{"compound": "ZrPd2Au", "space_group": "I4/mmm", "method": "r2SCAN+SOC", "unit-cell volume [Å³]": 133.4, "number of formula units Z": 2}